Calculated properties

| Compound | Symmetry | Case | Functional | Remark | Result |
|---|---|---|---|---|---|
| CaFeCmHfO6 | F-43m | - | DFT-HSE06 | - | calculated minimum direct band gap 3.73 eV; calculated band gap including spin-orbit coupling 3.46 eV |
| CdMgSe2 | R3m | - | r²SCAN+rVV10 and r²SCAN | - | highest electromechanical coupling k² in the thickness-shear mode 3.3 %; maximum effective transverse piezoelectric stress constant of a clamped thin film 0.26 C/m2; maximum energy harvesting figure of merit 0.96 GPa |
| HgKCl3 | Pm-3m | - | PBEsol+SOC | - | N(E) within ~0.2 eV of EF 0.141 states/eV per atom |
| Sn2Co2Sc2C | C2/m | - | DFT-r2SCAN | - | elastic stiffness C11 159 GPa; elastic stiffness C12 75.4 GPa; elastic stiffness C13 50.6 GPa; elastic stiffness C22 135 GPa; elastic stiffness C23 92.9 GPa; elastic stiffness C33 158 GPa |
| SrCuNb2O6F | I-4m2 | - | HSE06 with spin–orbit coupling | - | intrinsic a-axis thermopower at 900 K -720 uV/K |
| Pd5Ba2P4 | Fmmm | - | DFT-r2SCAN | - | average Bader volume of Ba 26.2 Å^3; average Bader volume of Pd 18.9 Å^3; average Bader volume of P 18.3 Å^3 |
| In5Rh | I4/mcm | Mg dopant on an In site (Mg_In) (10-fold site), substituted fraction x = 1/20 | r²SCAN+rVV10 | - | N(E) within ~0.4 eV of EF 0.412 states/eV per atom |
| SnZnLaH | P3m1 | - | DFT-HSE06 | - | calculated band gap 0.5 eV |
| Rh2KO4 | Pm | - | DFT-r2SCAN | - | formation enthalpy -1.2 eV/atom |
| V2LiO4 spinel | - | - | DFT-r2SCAN | - | density 4.15 g/cm^3; energy relative to competing phases 12 meV atom⁻¹; cohesive energy (E_coh) 5.80 eV/atom; density of states at the Fermi energy 0.15 per eV per atom |
| Li3P(0001) [P6_3/mmc] covered by LiI(100) [Fm-3m], coincidence cell 3 | - | - | r²SCAN+rVV10 with HSE06 band edges | - | valence band step from Li3P to LiI -2.56 eV; conduction band step from Li3P to LiI 1.11 eV |
| ScIr deposited on InAlAs2(001) | - | - | DFT-r2SCAN | - | interface energy 0.51 J/m² |
| LiTlPdF6 | P42nm | - | r²SCAN shifted to the HSE06 gap | - | no(589 nm) 1.69; real part of the refractive index for E ∥ c at 589 nm 1.72 |
| MgPt6Sn | P4/mmm | - | DFT-r2SCAN | - | electric field gradient Vzz at Mg -0.03 ×10²¹ V/m²; electric field gradient Vzz at Sn 1.77 ×10²¹ V/m²; ηQ(Sn) 0.00 |
| molybdenum diiodide | Cmce | - | RPBE | it relaxed far from the starting structure | site-resolved spin magnetic moment of Mo 0.00 μB |
| Ca4CN4 | Pnma | Er dopant on a Ca site (Er_Ca), 4c site (0.14, 0.25, 0.76), most favorable growth conditions for this defect | r²SCAN with HSE06 band edges | - | defect formation energy of the +1 charge state for EF at the valence band edge -1.10 eV |